Computed values

[DFT (r2SCAN)] B40Mo31Si10W19 glass (remark: a learned potential made the glass): N(EF) = 0.42 per eV per atom, bare band specific-heat coefficient γb = 1.18 ×10⁻⁴ k_B/K per atom
[r²SCAN+U] Cu2Mo3O12Yb (space group #11): N(EF) = 0.37 per eV per atom, unenhanced Sommerfeld coefficient γ = 15.8 mJ/(mol K²), volumetric mass density = 5.32 g/cm^3, E_form (SOC) = -1.970 eV per atom